crystal; symmetry; functional; result; observed
bcc Mo; -; DFT (r2SCAN); "rigidity modulus 127 GPa; elastic modulus 330 GPa; Poisson's ratio σ 0.30; density 10.2 g cm⁻³; bulk modulus of elasticity 274 GPa; universal elastic anisotropy index 0.25"; shear modulus = 120 GPa (polycrystal, arc-cast), Young's modulus = 320 GPa (bcc, 293 K), Poisson's ratio = 0.3, density = 10220 kg/m³ (>99% pure), bulk modulus = 272.5 GPa (298 K, isothermal)
Na-Pd-Zn compound NaPd₄Zn₈; No. 139; DFT (r2SCAN); "rigidity modulus 40 GPa; elastic modulus 104 GPa"; -
C₆H₇N₅O₄S; No. 2; r2SCAN+rVV10; "rigidity modulus 7.5 GPa; elastic modulus 20.3 GPa; Poisson's ratio σ 0.35; density 1.81 g cm⁻³; bulk modulus of elasticity 16.1 GPa; universal elastic anisotropy index 21"; -
Ba₅Re₃O₁₅Br; No. 185; DFT (r2SCAN); "rigidity modulus 24.7 GPa; elastic modulus 65.0 GPa; Poisson's ratio σ 0.31; density 6.32 g cm⁻³; bulk modulus of elasticity 58.4 GPa; universal elastic anisotropy index 0.02"; -
Hf-Rh-Zn compound HfRh₂Zn; No. 123; DFT (r2SCAN); "rigidity modulus 84.0 GPa; elastic modulus 221 GPa; Poisson's ratio σ 0.31; density 12.4 g cm⁻³; bulk modulus of elasticity 199 GPa; universal elastic anisotropy index 0.45"; -
BaPtGa3; Cmcm; r2SCAN+rVV10; "rigidity modulus 40 GPa; elastic modulus 102 GPa"; -
BiGeSe2I; C2/m; r2SCAN+D4; "rigidity modulus 17 GPa; elastic modulus 41 GPa"; -
Sc-Ti-Ru compound ScTiRu₂; No. 225; DFT (r2SCAN); "rigidity modulus 85 GPa; elastic modulus 222 GPa"; -